{"compound": "Cs2HgSn3S8", "space_group": "P212121", "method": "PBE", "unit cell volume (56 atoms) [Å³]": 1952, "volume per atom [Å³]": 34.86}
{"compound": "Ag11V12IF72", "space_group": "P2/m", "method": "r²SCAN", "unit-cell volume [Å³]": 1416, "number of formula units Z": 1, "volume per atom [Å³]": 14.75}
{"compound": "Sc2AlN3", "space_group": "I4/mmm", "method": "PET-OMAD-S (machine-learned potential)", "unit cell volume [Å³]": 123.9, "number of atoms in the cell": 12}
{"compound": "TlErTe2", "space_group": "R-3m", "method": "HISS", "remark": "not the ground state; doubtful: the run may have ended in a false, metastable or unconverged electronic or spin state", "unit cell volume (hexagonal axes) [Å³]": 410.7, "number of atoms in the cell": 12}
{"compound": "B2 RhZn", "method": "r²SCAN", "volume of the conventional unit cell (Z = 1) [Å³]": 26.60}
{"compound": "scheelite CaWO4", "method": "PBEsol", "cell volume V (24 atoms) [Å³]": 307.0}
{"compound": "Ti2CSe2", "space_group": "I4/mmm", "method": "rVV10", "cell volume V (10 atoms) [Å³]": 198.1}
{"compound": "SrTi2C2", "space_group": "I4/mmm", "method": "MACE-MPA-0 (machine-learned potential)", "volume of the unit cell [Å³]": 171.8, "number of formula units Z": 2}